Simulation summary

| crystal | space group | functional | magnetization M [μB per atom] |
|---|---|---|---|
| Li2Mg2In | R3m, #160 | r2SCAN meta-GGA | 0.00 |